First-principles data

Task: estimate the r2SCAN result for Na₂ZnP₂O₇ (space group P4₂/mnm).
Answer: Δa/a (%) per 1% ΔV/V 0.27 and percentage change in lattice constant c for a volume change of 1% 0.47

Q: What does r2SCAN give for Sr₃Ga₄ (space group Cmcm)?
A: The ε2^inter(3 eV) is 8.2 and the ε2^inter(5 eV) is 4.2.

Q: What does HSE06 give for PuIn3 (space group P4/mmm) (remark: not the ground state)?
A: The magnetic moment per atom is 0.00 μB per atom.

Task: estimate the r2SCAN result for In₂PaNbO₈ (space group Cmmm).
Answer: EFG tensor eigenvalue Vzz for Nb 6.86 ×10²¹ V/m², niobium electric field gradient (EFG) asymmetry parameter 0.62, unsigned quadrupole coupling constant (QCC) of Nb 53.0 MHz and highest ν_NQR(Nb) 8.56 MHz

Q: What does r2SCAN give for SrIrZn2 (space group R3m)?
A: The distance between the nearest iridium and zinc atoms is 2.51 Å, the Zn–Zn nearest-neighbor distance is 2.60 Å and the distance between the nearest strontium and zinc atoms is 3.02 Å.

Task: estimate the r2SCAN+U+rVV10 result for Cs3SrMn2Br9 (space group P-3m1).
Answer: energy above hull (E_hull) 29 meV atom⁻¹ and density 4.28 g/cm³

Task: estimate the r2SCAN result for Pd₄Au₃Bi₂ (space group C2/m).
Answer: EFG tensor eigenvalue Vzz for Bi 22.5 ×10²¹ V/m², bismuth electric field gradient (EFG) asymmetry parameter 0.01, unsigned quadrupole coupling constant (QCC) of Bi 230 MHz and highest ν_NQR(Bi) 38.3 MHz

Task: estimate the r2SCAN+rVV10 result for CuGeO3 (space group C2/m).
Answer: effective hole mass for density of states calculations 8.8 m_0, NV (300 K) 6.6e+20 cm⁻³ and valence-band separation Ev1 − Ev2 within the VBM spin channel 0.00 eV